First-principles data

Hf4FeRu3 (Pmmm)
functional: r²SCAN
energy above hull (E_hull): 22 meV atom⁻¹
atomization energy per atom: 6.80 eV/atom
density of states at the Fermi energy: 0.22 per eV per atom
band value of the electronic specific heat coefficient: 4.16 mJ/(mol K²)
volumetric mass density: 13.46 g/cm3
heat of formation with spin-orbit effects included: -0.685 eV/atom

YNi12B6 (R-3m)
functional: r²SCAN
energy above hull (E_hull): 0.0 meV atom⁻¹
atomization energy per atom: 5.51 eV/atom
density of states at the Fermi energy: 0.47 per eV per atom
band value of the electronic specific heat coefficient: 20.9 mJ/(mol K²)
volumetric mass density: 7.61 g/cm3

Ca4PtIn (C2/c)
functional: r²SCAN
energy above hull (E_hull): 57 meV atom⁻¹
atomization energy per atom: 3.34 eV/atom
density of states at the Fermi energy: 0.62 per eV per atom
band value of the electronic specific heat coefficient: 8.82 mJ/(mol K²)
volumetric mass density: 4.34 g/cm3
heat of formation with spin-orbit effects included: -0.595 eV/atom

SnSbSe3 (R3m)
functional: r²SCAN+rVV10
energy above hull (E_hull): 49 meV atom⁻¹
atomization energy per atom: 3.20 eV/atom
density of states at the Fermi energy: 0.57 per eV per atom
band value of the electronic specific heat coefficient: 6.70 mJ/(mol K²)
volumetric mass density: 6.01 g/cm3
heat of formation with spin-orbit effects included: -0.316 eV/atom

HfNb3Co8 (P3m1)
functional: r²SCAN
energy above hull (E_hull): 43 meV atom⁻¹
atomization energy per atom: 5.40 eV/atom
density of states at the Fermi energy: 0.76 per eV per atom
band value of the electronic specific heat coefficient: 21.6 mJ/(mol K²)
volumetric mass density: 9.77 g/cm3
heat of formation with spin-orbit effects included: -0.109 eV/atom

YSc3Rh2 (Pmc21)
functional: r²SCAN
energy above hull (E_hull): 25 meV atom⁻¹
atomization energy per atom: 5.22 eV/atom
density of states at the Fermi energy: 0.93 per eV per atom
band value of the electronic specific heat coefficient: 13.14 mJ/(mol K²)
volumetric mass density: 5.66 g/cm3

Sc3PtGa3 (C2/m)
functional: r²SCAN
energy above hull (E_hull): 25 meV atom⁻¹
atomization energy per atom: 4.63 eV/atom
density of states at the Fermi energy: 0.48 per eV per atom
band value of the electronic specific heat coefficient: 7.98 mJ/(mol K²)
volumetric mass density: 6.74 g/cm3
heat of formation with spin-orbit effects included: -0.869 eV/atom

ScPd4Sn (C2/m)
functional: r²SCAN
energy above hull (E_hull): 57 meV atom⁻¹
atomization energy per atom: 4.65 eV/atom
density of states at the Fermi energy: 0.44 per eV per atom
band value of the electronic specific heat coefficient: 6.24 mJ/(mol K²)
volumetric mass density: 9.89 g/cm3
heat of formation with spin-orbit effects included: -0.696 eV/atom

Ti2Cu2GeSiAs2 (P-4m2)
functional: r²SCAN
energy above hull (E_hull): 75 meV atom⁻¹
atomization energy per atom: 4.41 eV/atom
density of states at the Fermi energy: 0.22 per eV per atom
band value of the electronic specific heat coefficient: 4.24 mJ/(mol K²)
volumetric mass density: 6.62 g/cm3

YCo (Pnma)
functional: r²SCAN
energy above hull (E_hull): 24 meV atom⁻¹
atomization energy per atom: 4.52 eV/atom
density of states at the Fermi energy: 0.57 per eV per atom
band value of the electronic specific heat coefficient: 2.70 mJ/(mol K²)
volumetric mass density: 5.85 g/cm3

CaYGa3 (Cmcm)
functional: r²SCAN
energy above hull (E_hull): 44 meV atom⁻¹
atomization energy per atom: 3.58 eV/atom
density of states at the Fermi energy: 0.57 per eV per atom
band value of the electronic specific heat coefficient: 6.70 mJ/(mol K²)
volumetric mass density: 4.83 g/cm3

BaRhIrO6 (P312)
functional: r²SCAN
energy above hull (E_hull): 36 meV atom⁻¹
atomization energy per atom: 4.90 eV/atom
density of states at the Fermi energy: 0.31 per eV per atom
band value of the electronic specific heat coefficient: 6.66 mJ/(mol K²)
volumetric mass density: 6.54 g/cm3
heat of formation with spin-orbit effects included: -1.411 eV/atom

La2Al3Si (Pmm2)
functional: r²SCAN
energy above hull (E_hull): 8 meV atom⁻¹
atomization energy per atom: 4.52 eV/atom
density of states at the Fermi energy: 0.39 per eV per atom
band value of the electronic specific heat coefficient: 5.46 mJ/(mol K²)
volumetric mass density: 4.39 g/cm3

V2Pt9Zn (P4/mmm)
functional: r²SCAN
energy above hull (E_hull): 0.0 meV atom⁻¹
atomization energy per atom: 5.67 eV/atom
density of states at the Fermi energy: 0.71 per eV per atom
band value of the electronic specific heat coefficient: 20.0 mJ/(mol K²)
volumetric mass density: 18.05 g/cm3
heat of formation with spin-orbit effects included: -0.489 eV/atom

Fe3Co5 (P4/mmm)
functional: r²SCAN
energy above hull (E_hull): 17 meV atom⁻¹
atomization energy per atom: 4.85 eV/atom
density of states at the Fermi energy: 0.76 per eV per atom
band value of the electronic specific heat coefficient: 14.32 mJ/(mol K²)
volumetric mass density: 8.49 g/cm3

SiTe (P-3m1)
functional: r²SCAN+rVV10
energy above hull (E_hull): 133 meV atom⁻¹
atomization energy per atom: 3.61 eV/atom
density of states at the Fermi energy: 0.07 per eV per atom
band value of the electronic specific heat coefficient: 0.34 mJ/(mol K²)
volumetric mass density: 5.02 g/cm3
heat of formation with spin-orbit effects included: 0.059 eV/atom

La4PBr5 (C2/m)
functional: r²SCAN+rVV10
energy above hull (E_hull): 9 meV atom⁻¹
atomization energy per atom: 4.79 eV/atom
density of states at the Fermi energy: 0.35 per eV per atom
band value of the electronic specific heat coefficient: 8.2 mJ/(mol K²)
volumetric mass density: 5.05 g/cm3

Fe7Ni5P4 (P1)
functional: r²SCAN
energy above hull (E_hull): 12 meV atom⁻¹
atomization energy per atom: 4.68 eV/atom
density of states at the Fermi energy: 0.53 per eV per atom
band value of the electronic specific heat coefficient: 19.8 mJ/(mol K²)
volumetric mass density: 7.55 g/cm3

Mg16HfAl12 (R3m)
functional: r²SCAN
energy above hull (E_hull): 39 meV atom⁻¹
atomization energy per atom: 2.69 eV/atom
density of states at the Fermi energy: 0.37 per eV per atom
band value of the electronic specific heat coefficient: 24.9 mJ/(mol K²)
volumetric mass density: 2.62 g/cm3
heat of formation with spin-orbit effects included: -0.036 eV/atom

LaNi4Ga (Cmmm)
functional: r²SCAN
energy above hull (E_hull): 0.0 meV atom⁻¹
atomization energy per atom: 4.64 eV/atom
density of states at the Fermi energy: 0.38 per eV per atom
band value of the electronic specific heat coefficient: 5.34 mJ/(mol K²)
volumetric mass density: 8.43 g/cm3

YMg2Cu2 (P21/m)
functional: r²SCAN
energy above hull (E_hull): 69 meV atom⁻¹
atomization energy per atom: 3.18 eV/atom
density of states at the Fermi energy: 0.47 per eV per atom
band value of the electronic specific heat coefficient: 5.55 mJ/(mol K²)
volumetric mass density: 4.46 g/cm3

Tb6Co2Ga (Immm)
functional: r²SCAN
energy above hull (E_hull): 12 meV atom⁻¹
density of states at the Fermi energy: 0.58 per eV per atom
band value of the electronic specific heat coefficient: 12.42 mJ/(mol K²)
volumetric mass density: 8.65 g/cm3
total mag. moment w/o 4f contribution: 0.00 μB per formula unit

SrAgPb2Cl8 (P2/m)
functional: r²SCAN+rVV10
energy above hull (E_hull): 87 meV atom⁻¹
atomization energy per atom: 3.34 eV/atom
density of states at the Fermi energy: 0.24 per eV per atom
band value of the electronic specific heat coefficient: 6.7 mJ/(mol K²)
volumetric mass density: 4.18 g/cm3
heat of formation with spin-orbit effects included: -1.471 eV/atom

Zr2Rh4Ir2B (I4/mmm)
functional: r²SCAN
energy above hull (E_hull): 0.0 meV atom⁻¹
atomization energy per atom: 6.85 eV/atom
density of states at the Fermi energy: 0.55 per eV per atom
band value of the electronic specific heat coefficient: 11.79 mJ/(mol K²)
volumetric mass density: 12.67 g/cm3
heat of formation with spin-orbit effects included: -0.884 eV/atom